BaRhBiAs in P4/nmm / r2SCAN+rVV10 / number of 6p electrons per bismuth atom in filled states: 3.7 / DOS-weighted average of E − E_F over occupied Bi 6p states: -2.32 eV / number of 4s electrons per arsenic atom in filled states: 1.7 / DOS-weighted average of E − E_F over occupied As 4s states: -11.73 eV / number of 4p electrons per arsenic atom in filled states: 3.8 / DOS-weighted average of E − E_F over occupied As 4p states: -3.91 eV
Ba2GaAmSe5 in P-1 / r2SCAN+rVV10 / number of 5f electrons per americium atom in filled states: 6.4 / DOS-weighted average of E − E_F over occupied Am 5f states: -1.01 eV / number of 4p electrons per selenium atom in filled states: 4.8 / DOS-weighted average of E − E_F over occupied Se 4p states: -2.20 eV
ScSnF7 in P21 / r2SCAN meta-GGA / number of 3d electrons per scandium atom in filled states: 0.9 / occupied Sc 3d band center relative to the valence band maximum: -2.69 eV / number of 5s electrons per tin atom in filled states: 0.5 / occupied Sn 5s band center relative to the valence band maximum: -5.92 eV / number of 5p electrons per tin atom in filled states: 0.6 / occupied Sn 5p band center relative to the valence band maximum: -3.46 eV
Hf3Cu4Ge2 in P-62m / r2SCAN meta-GGA / number of 5d electrons per hafnium atom in filled states: 3.2 / DOS-weighted average of E − E_F over occupied Hf 5d states: -2.75 eV / number of 3d electrons per copper atom in filled states: 9.7 / DOS-weighted average of E − E_F over occupied Cu 3d states: -3.53 eV / number of 4s electrons per germanium atom in filled states: 1.3 / DOS-weighted average of E − E_F over occupied Ge 4s states: -9.77 eV
KHgZnF6 in P-31c / r2SCAN meta-GGA / number of 3p electrons per potassium atom in filled states: 6.0 / DOS-weighted average of E − E_F over occupied K 3p states: -10.07 eV / number of 5d electrons per mercury atom in filled states: 9.7 / DOS-weighted average of E − E_F over occupied Hg 5d states: -4.74 eV / number of 3d electrons per zinc atom in filled states: 9.9 / DOS-weighted average of E − E_F over occupied Zn 3d states: -3.54 eV
Mn2TaGa in P4/mmm / r2SCAN meta-GGA / number of 3d electrons per manganese atom in filled states: 5.7 / DOS-weighted average of E − E_F over occupied Mn 3d states: -2.84 eV / number of 5d electrons per tantalum atom in filled states: 4.1 / DOS-weighted average of E − E_F over occupied Ta 5d states: -2.69 eV / number of 4s electrons per gallium atom in filled states: 1.2 / DOS-weighted average of E − E_F over occupied Ga 4s states: -7.45 eV
Mn5(SO4)(OH)8 in P-1 / r2SCAN+U / number of 2p electrons per oxygen atom in filled states: 5.1 / occupied O 2p band center relative to the valence band maximum: -4.75 eV
La8Sn5As in I-4 / r2SCAN meta-GGA / number of 5d electrons per lanthanum atom in filled states: 2.0 / DOS-weighted average of E − E_F over occupied La 5d states: -1.94 eV / number of 4f electrons per lanthanum atom in filled states: 0.1 / DOS-weighted average of E − E_F over occupied La 4f states: -1.36 eV / number of 5s electrons per tin atom in filled states: 1.4 / DOS-weighted average of E − E_F over occupied Sn 5s states: -6.98 eV
Ca2La2PdPt2 in C2/m / r2SCAN meta-GGA / number of 5d electrons per lanthanum atom in filled states: 2.2 / DOS-weighted average of E − E_F over occupied La 5d states: -2.39 eV / number of 4f electrons per lanthanum atom in filled states: 0.2 / DOS-weighted average of E − E_F over occupied La 4f states: -2.61 eV / number of 4d electrons per palladium atom in filled states: 9.3 / DOS-weighted average of E − E_F over occupied Pd 4d states: -3.40 eV
La2InSn9 in P4/mmm / r2SCAN meta-GGA / number of 5p electrons per indium atom in filled states: 1.6 / DOS-weighted average of E − E_F over occupied In 5p states: -4.76 eV / number of 5s electrons per tin atom in filled states: 1.6 / DOS-weighted average of E − E_F over occupied Sn 5s states: -6.86 eV / number of 5p electrons per tin atom in filled states: 2.4 / DOS-weighted average of E − E_F over occupied Sn 5p states: -2.89 eV
Ba3As2P4O16 in C2/c / r2SCAN meta-GGA / number of 5p electrons per barium atom in filled states: 5.9 / occupied Ba 5p band center relative to the valence band maximum: -10.00 eV / number of 4s electrons per arsenic atom in filled states: 1.5 / occupied As 4s band center relative to the valence band maximum: -7.17 eV / number of 4p electrons per arsenic atom in filled states: 1.6 / occupied As 4p band center relative to the valence band maximum: -4.30 eV
Cs2LaLuS4 in P-3m1 / r2SCAN+rVV10 / number of 5p electrons per cesium atom in filled states: 5.9 / occupied Cs 5p band center relative to the valence band maximum: -7.83 eV / number of 5d electrons per lanthanum atom in filled states: 1.8 / number of 4f electrons per lanthanum atom in filled states: 0.2 / occupied La 4f band center relative to the valence band maximum: -0.75 eV / number of 5d electrons per lutetium atom in filled states: 1.7